Simulation summary

Task: estimate the r2SCAN result for LaAu4Zn2Al (No. 166).
Answer: reflection dip wavelength λ_dip 470 nm and reflectivity at the dip 62 %

Q: What does r2SCAN give for PoF4 (No. 141)?
A: The energy above the hull (EAH) is 51 meV atom⁻¹, the cohesive energy (E_coh) is 3.43 eV/atom, the density is 6.65 g/cm3 and the ΔE_f with SOC is -2.122 eV/atom.

Q: What does MACE-MPA-0 (machine-learned potential) give for the Sc5SnTe5(100) surface (No. 12) (t_film = 12.2 Å)?
A: The surface formation energy is 0.87 J/m².

Q: What does r2SCAN give for Ta3Nb4Au (No. 47)?
A: The average Bader volume of Ta is 18.4 Å3, the average Bader volume of Nb is 16.5 Å3 and the average Bader volume of Au is 22.1 Å3.

Task: estimate the r2SCAN result for ScHf2Ni4Si4 (No. 71).
Answer: mean atomic volume 14.0 A^3/atom

Task: estimate the PBEsol result for Ta2W (No. 139).
Answer: lowest optical-branch frequency at the BZ center (negative for an imaginary mode) 149.4 cm-1

Q: What does r2SCAN give for V2RhPt5 (No. 38)?
A: The total magnetic moment per atom is 0.17 μB/atom.

Q: What does r²SCAN+U give for Ba2PuHfO6 (No. 148)?
A: The formation energy per atom is -3.54 eV/atom.